DFT results

Compound & Symmetry & Functional & Result \\
\hline
Y2CoF8 & C2/m & r2SCAN+U shifted to the HSE06 gap & refractive index at 589 nm (nearly perpendicular to the ab plane) 1.51; refractive index at 589 nm (along b) 1.53; refractive index at 589 nm (at 3° from a) 1.56 \\
K3BiSc2Se6 & C2/m & r2SCAN shifted to the HSE06 gap + spin-orbit coupling & refractive index at 589 nm (perpendicular to the ab plane) 2.57; refractive index at 589 nm (along b) 2.97; refractive index at 589 nm (along a) 2.97 \\